Computed values

hybrid DFT (HSE06) run on La2PbAt2 in P-3m1, No. 164 finished: computed bandgap in the monolayer limit = 0.56 eV
hybrid DFT (HSE06) run on As2Te3 in P21/m, No. 11 finished: computed bandgap in the monolayer limit = 1.13 eV